Calculated properties

compound  symmetry  method  remark  result
AgTiI5  I-4  r2SCAN+rVV10  -  unit cell volume 527.0 Å³; number of formula units Z 2
Fe₃AlO₆  P3̄1c  r2SCAN+U  -  unit cell volume 197.2 Å³; number of formula units Z 2
BaSrMgMoO6  F-43m  r2SCAN+SOC  -  unit cell volume (40 atoms) 512.4 Å³
YFeC₂  Cc  DFT-PBEsol  -  unit cell volume (16 atoms) 188.3 Å³; volume per atom 11.77 Å³
RbTl₂RuF₈  P2/m  DFT-r2SCAN  -  unit cell volume (12 atoms) 242.9 Å³
(H₃O)Fe₂O(AsF₅)(AsF₆)₃F₂  P2₁/m  r2SCAN+U+rVV10  -  unit cell volume (72 atoms) 937.4 Å³
Mn₂Fe₅Pt₃  P2/m  optPBE-vdW  doubtful  unit cell volume 137.5 Å³; number of formula units Z 1
BaSrMg₅Ag₅  Pmmm  DFT-PBEsol  -  unit cell volume (Z = 1) 280.0 Å³
Nb₅Co₄Ge  P4/mmm  DFT-r2SCAN  -  unit cell volume 150.4 Å³; number of formula units Z 1
RbTlPb₂F₆  Amm2  DFT-r2SCAN  -  unit cell volume 413.4 Å³; number of atoms in the cell 20
HfPdAl  F4̄3m  DFT-r2SCAN  -  unit cell volume 235.1 Å³; number of atoms in the cell 12
Y₂Mn₄O₇  C2/m  r2SCAN+U  -  unit cell volume 331.5 Å³; number of atoms in the cell 26